According to r²SCAN+DMFT at 600 K, paramagnetic, VMgO3 (Cmcm, #63) (double counting: following, kelvin: 600) has a PM-state E_gap (DMFT) of 1.8 eV, a largest screened local moment along one axis from paramagnetic DMFT of 1.01 μB and a largest DMFT instantaneous local moment m_inst along the spin quantisation axis of 1.57 μB.

At the r²SCAN+DMFT at 600 K with a fixed double counting, paramagnetic level, AlNi4Fe3 (I4/mmm, #139) shows a PM-state E_gap (DMFT) of 0.0 eV, a DMFT local moment μ_loc (instantaneous) of 2.574 μB and a DMFT persistent local moment of 2.21 μB.